Calculated properties

r²SCAN gives Ag1 O6 Y3 in P-1, No. 2 a hydrostatic pressure coefficient of the energy gap of 25.8 meV/GPa, a theoretical change in band gap per unit volumetric strain of -3.76 eV, a theoretical hydrostatic deformation potential of the lowest direct gap (dE/d ln V) of -3.50 eV and a B of 146 GPa.
r²SCAN gives Ag2 Ca2 Ga1 in Immm, No. 71 a Drude plasma energy ħΩ_p of 4.42 eV, an rms Fermi velocity ⟨v_F²⟩^(1/2) of 6.65 ×10⁵ m/s, a figure of merit ρ_0λ of 18.4 ×10⁻¹⁶ Ω m², a minimum plasma frequency of 2.78 eV, an ω_p,max of 5.85 eV and a ρλ product along the best axis of 11.7 ×10⁻¹⁶ Ω m².
r2SCAN+rVV10 gives Bi1 Mn1 Se5 Sr2 in Cmc21, No. 36 a J_s of 0.19 T and a spin polarization of the density of states at the Fermi level of 100 %.
HSE predicts that Al1 H1 Te1 in P1, No. 1 has a theoretical direct gap E_g^dir of 3.09 eV, a theoretical SOC-corrected band gap of 2.17 eV and a theoretical smallest direct gap including spin–orbit coupling (SOC) of 3.06 eV.
r2SCAN+rVV10 gives Ba1 Pt1 Sr1 Zn1 in R3m, No. 160 an avg. Im ε_inter for λ from 800 to 2500 nm of 34.
r²SCAN gives LaPtNbO6 in P21/c a theoretical density of 7.46 g/cc, an energy above the lowest-energy combination of other phases of 106 meV/atom and a cohesive energy (E_coh) of 6.06 eV/atom.
HSE06 + spin-orbit coupling gives Al2 Ba1 Si2 in Pnma, No. 62 a σ/τ (undoped, 300 K) of 13 ×10¹⁸ per Ω m s, a σ/τ (undoped, 600 K) of 16 ×10¹⁸ per Ω m s and a σ/τ (undoped, 900 K) of 20 ×10¹⁸ per Ω m s.
MACE-MPA-0 (machine-learned potential) gives Cd3 Mn1 Se4 in P-42m, No. 111 a ΔH_f of -0.59 eV/atom.
r²SCAN gives Bi3 Ga1 Zr5 in P63/mcm, No. 193 an incompressibility of 109 GPa.
r2SCAN+rVV10 predicts that Ga1 H1 S1 Si2 in R3m, No. 160 has an energy above the convex hull of 49 meV/atom, a cohesive energy (E_coh) of 3.88 eV/atom and a theoretical density of 2.73 g/cc.
r²SCAN gives As3 Sc4 Te1 in Cmmm, No. 65 a mean density of states in a window of roughly ±0.4 eV centred on E_F of 0.291 states/eV per atom.
r²SCAN gives Al2 Au3 Sr1 in Cmcm, No. 63 a Drude plasma energy ħΩ_p of 3.94 eV, an rms Fermi velocity ⟨v_F²⟩^(1/2) of 5.61 ×10⁵ m/s, a figure of merit ρ_0λ of 19.5 ×10⁻¹⁶ Ω m², a minimum plasma frequency of 3.51 eV, an ω_p,max of 4.39 eV and a ρλ product along the best axis of 16.5 ×10⁻¹⁶ Ω m².
r2SCAN+rVV10 predicts that amorphous Ge8Te40Se52 (at.%) (remark: a learned potential made the glass; this method failed its lab check; its conductivities tend to be low) has an Allen-Feldman thermal conductivity at 100 K of 0.125 W/(m K), an Allen-Feldman thermal conductivity at 150 K of 0.130 W/(m K), an Allen-Feldman thermal conductivity at 200 K of 0.131 W/(m K), an Allen-Feldman thermal conductivity at 250 K of 0.132 W/(m K), an Allen-Feldman thermal conductivity at 400 K of 0.133 W/(m K) and an Allen-Feldman thermal conductivity at 500 K of 0.133 W/(m K).
r²SCAN predicts that Ni3Sb in Cmcm has a ΔH_f of -0.08 eV/atom. Measurements on Ni3Sb (δ, Pmmn) find a formation enthalpy of -0.195 eV/atom.
SG4 predicts that the (001) face of Ni3 Pt4 Ta2 in C2/m, No. 12 (7.5 Å thick) has a work function Φ of 4.79 eV.
r²SCAN predicts that Ba3 Nb6 O26 Si4 in P31m, No. 157 (spin-unpolarized) has a theoretical density of 4.51 g/cc and a cohesive energy (E_coh) of 6.63 eV/atom.
GGA-PBEsol gives LaZnPO in R-3m a C13 of 55.26 GPa, a C33 of 176.3 GPa, a C44 of 45.75 GPa, a Poisson's ratio (Hill) of 0.277, a v_L (polycrystal) of 5.436 km/s and an isotropic aggregate V_S of 3.021 km/s.
r2SCAN+rVV10 gives cubic Cu2O(SeO3) a net magnetic moment μ of 0.14 Bohr magnetons per atom. In the lab, it shows a saturation moment per atom of 0.151 μB (single crystal, 5 K, magnetometry).
r2SCAN + spin-orbit coupling predicts that p-type conduction in F6 Li2 Pd1 in P42/mnm, No. 136 (remark: The holes are so heavy that they may hop rather than move in bands, which the calculation assumes) has a maximum power factor per unit relaxation time (PF/τ) at 300 K of 10 ×10¹⁰ W/(m K² s), a maximum power factor per unit relaxation time (PF/τ) at 600 K of 9.0 ×10¹⁰ W/(m K² s) and a maximum power factor per unit relaxation time (PF/τ) at 900 K of 7.5 ×10¹⁰ W/(m K² s).
r²SCAN gives Al1 Ga1 Ti2 Zn2 in P-6m2, No. 187 an interband part of Im ε(ω) at a photon energy of 0.5 eV of 40, an interband part of Im ε(ω) at a photon energy of 0.75 eV of 34, an interband part of Im ε(ω) at a photon energy of 1 eV of 30, an interband part of Im ε(ω) at a photon energy of 1.25 eV of 24, an interband part of Im ε(ω) at a photon energy of 1.5 eV of 20 and an interband part of Im ε(ω) at a photon energy of 2 eV of 15.
r2SCAN+rVV10 gives Br6 K2 Na1 Tl1 in P21/c, No. 14 an energy above the convex hull of 0.0 meV/atom, a cohesive energy (E_coh) of 2.82 eV/atom, a theoretical density of 4.14 g/cc and a DFT+SOC formation energy of -1.393 eV/atom.
r2SCANh gives NH4Cl in P-43m a theoretical direct gap E_g^dir of 6.47 eV.
r²SCAN gives Au4ZnIn2Sn3 in P3m1 a Fermi-level density of states of 0.34 per eV per atom.
r²SCAN gives Au2 In1 La8 in C2/m, No. 12 an average QTAIM charge of La of 0.74 e, an average QTAIM charge of Au of -2.08 e and an average QTAIM charge of In of -1.74 e.
vdW-DF-cx predicts that Nb1 Ni2 in Immm, No. 71 (biaxial ε_∥ = +3.6%, (001) plane) (remark: doubtful: the differences between the cells may be largely numerical noise or rounding) has a lowest zone-center optical phonon frequency (negative if imaginary) of 145.8 cm-1.
HSE predicts that Ba3In2Sb4 in Pnnm has a theoretical electronic band gap of 0.47 eV.
r2SCAN + spin-orbit coupling gives holes in Na2PdP2O7 in C2/c (remark: The holes are so heavy that they may hop rather than move in bands, which the calculation assumes) a Seebeck coefficient (1e+18 cm⁻³ doping, 300 K) of 772 μV K⁻¹, a Seebeck coefficient (1e+19 cm⁻³ doping, 300 K) of 573 μV K⁻¹, a Seebeck coefficient (1e+20 cm⁻³ doping, 300 K) of 374 μV K⁻¹ and a Seebeck coefficient (1e+21 cm⁻³ doping, 300 K) of 168 μV K⁻¹.
r²SCAN predicts that In2 S4 Zn1 in I-42m, No. 121 has a CBM effective mass of 0.22 mₑ.
r²SCAN gives N2 O1 Zr2 in P1, No. 1 an elastic constant C44 of 103 GPa, an elastic constant C55 of 98.7 GPa, an elastic constant C66 of 96.1 GPa, an elastic constant C14 of 2.8 GPa, an elastic constant C15 of 1.2 GPa and an elastic constant C16 of 1.4 GPa.
HSE predicts that K on Ba's site in Ruddlesden-Popper Ba2SnO4 in I4/mmm (remark: further charges may be stable) has an ε(0/+) − E_v of 0.48 eV, a donor ionization energy (0/+) of 3.89 eV, an acceptor ionization energy (−/0) of 0.59 eV and an E_c − ε(−/0) of 3.78 eV.
GW (G0W0 from r2SCAN) gives Ba2 O5 Y2 in C2/m, No. 12 a theoretical electronic band gap of 4.84 eV.
HSE predicts that CaWN2 in P63/mmc has a theoretical electronic band gap of 0.69 eV.